{"compound": "Pt5TaZn4", "space_group": "P4/mmm", "method": "DFT (r2SCAN)", "resistivity–mean free path product along the worst axis [×10⁻¹⁶ Ω m²]": 12.6}